DFT results

[r2SCAN+U] Li4MgMnO6 (C2): Mn local moment = 2.51 μ_B